First-principles data

Co₃Ga₂Ge (No. 65), (010) surface plane by DFT (r2SCAN) => work function 4.72 eV
tetragonal tungsten bronze Ba₃Ta₅O₁₅, (101) surface plane by DFT (r2SCAN) => work function 2.39 eV